Simulation summary

Calculations on Mg on Y's site in Y3Ga5O12 in Ia-3d with HSE (remark: further charges may be stable) yield a transition level above valence band (+1/0) of 0.17 eV, a transition level below conduction band (+1/0) of 5.18 eV, a transition level above valence band (0/-1) of 0.99 eV and a transition level below conduction band (0/-1) of 4.36 eV.